Calculated properties

Q: What does r²SCAN give for Y3Mg3Au2Zn (space group P-62m)?
A: The absorption of a small sphere in water (400 to 700 nm) is 21 μm²/μm³ and the absorption of a small sphere in water (700 to 1350 nm) is 5.0 μm²/μm³.

Q: What does r²SCAN give for Ni$_{4}$La$_{3}$Si$_{4}$ (space group Immm)?
A: The absorption of a small sphere in water (400 to 700 nm) is 19 μm²/μm³ and the absorption of a small sphere in water (700 to 1350 nm) is 7.6 μm²/μm³.

Task: estimate the r²SCAN result for YSc3S4 (space group Cmmm).
Answer: absorption of a small sphere in water (400 to 700 nm) 59 μm²/μm³ and absorption of a small sphere in water (700 to 1350 nm) 3.1 μm²/μm³

Task: estimate the r²SCAN result for PtZrSb (space group Pnma).
Answer: absorption of a small sphere in water (400 to 700 nm) 13 μm²/μm³ and absorption of a small sphere in water (700 to 1350 nm) 4.9 μm²/μm³

Q: What does r²SCAN give for NiErGe$_{3}$ (space group Cmmm)?
A: The absorption of a small sphere in water (400 to 700 nm) is 14 μm²/μm³ and the absorption of a small sphere in water (700 to 1350 nm) is 4.2 μm²/μm³.

Q: What does r²SCAN give for YMn2CP (space group Cmcm)?
A: The absorption of a small sphere in water (400 to 700 nm) is 15 μm²/μm³ and the absorption of a small sphere in water (700 to 1350 nm) is 4.9 μm²/μm³.

Task: estimate the r²SCAN result for InAu$_{3}$Mg$_{2}$ (space group P4/mmm).
Answer: absorption of a small sphere in water (400 to 700 nm) 8.3 μm²/μm³ and absorption of a small sphere in water (700 to 1350 nm) 1.8 μm²/μm³

Q: What does r²SCAN give for RhRuHf$_{2}$ (space group Fm-3m)?
A: The absorption of a small sphere in water (400 to 700 nm) is 15 μm²/μm³ and the absorption of a small sphere in water (700 to 1350 nm) is 7.9 μm²/μm³.

Task: estimate the r2SCAN+rVV10 result for USbTe (space group P4/nmm).
Answer: absorption of a small sphere in water (400 to 700 nm) 13 μm²/μm³ and absorption of a small sphere in water (700 to 1350 nm) 7.7 μm²/μm³

Task: estimate the r²SCAN result for Pd$_{3}$IrLa$_{2}$Ge$_{4}$ (space group P-4m2).
Answer: absorption of a small sphere in water (400 to 700 nm) 23 μm²/μm³ and absorption of a small sphere in water (700 to 1350 nm) 6.6 μm²/μm³

Q: What does r²SCAN give for Nb$_{5}$HfC$_{6}$ (space group C2/m)?
A: The absorption of a small sphere in water (400 to 700 nm) is 19 μm²/μm³ and the absorption of a small sphere in water (700 to 1350 nm) is 7.6 μm²/μm³.

Task: estimate the r²SCAN result for LiBaRh2As2 (space group P-3m1).
Answer: absorption of a small sphere in water (400 to 700 nm) 24 μm²/μm³ and absorption of a small sphere in water (700 to 1350 nm) 9.8 μm²/μm³